Calculated properties

- BrClCs2 (space group P4/mmm, no. 123), +3% equibiaxial strain in (001), other strain components zero: PBEsol static relative permittivity 13
- F8GePb2 (space group C2/m, no. 12): r2SCAN static relative permittivity 14
- wurtzite AlP (space group P63mc, no. 186), +3.38% shear deformation between [11-20] and [0001]: PBEsol static relative permittivity 11; vs experiment: unstrained AlP (zincblende, F-43m): static permittivity 9.8
- KLiS2Zn (space group I-4m2, no. 119): PBEsol static relative permittivity 10
- rock-salt CaS (space group Fm-3m): PBEsol static relative permittivity 12; vs experiment: static permittivity 9.3
- C2Na2O6Sr (space group R3, no. 146): r2SCAN static relative permittivity 7
- MoS2Se2W (space group P-6m2, no. 187), uniaxial strain ε = +0.75% along [1-100]: PBE+D3(BJ) (remark: doubtful) static relative permittivity 13
- Cl3LiRa (space group R-3c, no. 167): r2SCAN static relative permittivity 14
- AgLi5O2S (space group P4/mmm, no. 123): PBEsol static relative permittivity 9
- HfSiO4 (space group I-4m2): LDA static relative permittivity 13; vs experiment: HfSiO4 (amorphous): static permittivity 11
- A-type Y2O3 (space group P-3m1), +2% biaxial strain in the (11-20) plane: PBEsol static relative permittivity 21; vs experiment: Y2O3 (Ia-3): static permittivity 15 (gate dielectric)
- BaBeLa2O5 (space group I4/mcm, no. 140): r2SCAN static relative permittivity 26